Simulation summary

Na$_{2}$AuCl in No. 225 was studied in DFT-PBEsol, where its lowest Γ-point phonon frequency excluding acoustic modes (imaginary reported as negative) equals 73.41 cm^-1, its orientationally averaged electronic relative permittivity ε$_{r}$,∞ equals 5.134, its n$_{∞}$ (orientational average) equals 2.266 and its optical anisotropy Δn (n$_{e}$ − n$_{o}$) equals 0.000.
SiAsS in No. 2 was studied in r2SCAN+rVV10, where its specific heat at constant volume at 298 K equals 0.473 J g⁻¹ K⁻¹.
Within DFT-r2SCAN, Ge5Si11 in Cm is found to have a first-order pressure coefficient of the electronic gap of -18.4 meV/GPa, a calculated volumetric deformation potential of the energy gap of 1.64 eV, a calculated change in the smallest direct energy gap per unit volumetric strain of 1.51 eV and a bulk modulus of elasticity of 89.2 GPa.
Within DFT-r2SCAN, Ag substituting for Mg in Mg4As3 in I-43d (1 in 16) is found to have a density of states within about 0.4 eV of the Fermi energy of 0.080 states/eV per atom.
Within r2SCAN+rVV10, a-C$_{56}$H$_{44}$ (ρ = 1.587 g/cm³) (remark: a learned potential made the glass; this method failed its lab check; its conductivities tend to be low) is found to have an AF thermal conductivity at 100 K of 0.324 W/m·K, an AF thermal conductivity at 150 K of 0.469 W/m·K, an AF thermal conductivity at 200 K of 0.586 W/m·K, an AF thermal conductivity at 250 K of 0.680 W/m·K, an AF thermal conductivity at 400 K of 0.877 W/m·K and an AF thermal conductivity at 500 K of 0.959 W/m·K.
F at the O position in orthorhombic scandium tungstate (Wyckoff position 8d at (0.17, 0.36, 0.2)) was studied in DFT-HSE06, where its charge-state transition level (1+/0) referenced to the VBM equals 4.22 eV, its charge-state transition level (1+/0) under the CBM equals 1.53 eV, its charge-state transition level (0/1-) referenced to the VBM equals 5.50 eV and its charge-state transition level (0/1-) under the CBM equals 0.25 eV.
Within r2SCAN+rVV10, a CdI2-type magnesium diiodide(10$\bar{1}$0) slab (I-terminated, with Mg beneath) is found to have a surface energy of 0.28 J m⁻².
Within DFT-r2SCAN, SrRhCuSb$_{2}$ in No. 129 is found to have a C$_{abs}$/V of a small sphere in water (400–700 nm) of 22 μm²/μm³ and a C$_{abs}$/V of a small sphere in water (700–1350 nm) of 9.3 μm²/μm³.
Within r2SCAN+rVV10, Sr$_{4}$SeS$_{3}$ in No. 12 (at a temperature of 300 K) is found to have a median phonon mean free path for heat conduction of 45 nm, a median group velocity of heat-carrying phonons of 2.4 km s⁻¹ and a median heat-carrier lifetime of 17 ps.
Within r2SCAN+DMFT at 600 K with a fixed double counting, paramagnetic, Hf$_{4}$NiSi in No. 124 is found to have an E$_{g}$ (DMFT, paramagnetic) of 0.0 eV, a correlation-induced mass enhancement calculated with DMFT of 1.01, a Sommerfeld parameter γ per f.u. in dynamical mean-field theory (DMFT) of 12.1 mJ/(mol K²), a max. local √⟨m_z²⟩ (DMFT) of 1.02 Bohr magnetons and a largest dynamically screened local magnetic moment along a single axis in the paramagnetic phase (DMFT) of 0.00 Bohr magnetons.
ErSeI in No. 59 was studied in r2SCAN+rVV10, where its Δa/a$_{0}$ in percent at a ΔV/V$_{0}$ of 1% equals 0.10, its axial strain ε$_{b}$ (%) at a volume strain of 1% equals 0.02 and its percent change in lattice parameter c per 1% change in volume equals 0.88.
Sc$_{2}$FeAu in No. 123 was studied in DFT-r2SCAN, where its DOS at the Fermi level (SOC included) equals 0.88 per eV per atom.
a Ta$_{3}$Cu(110) slab in No. 223 was studied in DFT-r2SCAN, where its surface energy equals 2.60 J m⁻².
Sc$_{3}$Sb$_{2}$S in No. 71 was studied in DFT-HSE06 (remark: without LO-TO splitting), where its ω$_{max}$(Γ) equals 275 cm^-1.
Within DFT-r2SCAN, CaAu$_{11}$Si in No. 12 is found to have an interband ε$_{2}$ averaged over 800–2500 nm of 48.
Within DFT-r2SCAN, Sr$_{4}$Zn$_{3}$F$_{14}$ in No. 189 is found to have a distance to the convex hull of 6 meV/atom, a cohesive energy (E$_{coh}$) of 4.67 eV per atom and a crystallographic density D$_{x}$ of 4.79 g/cc.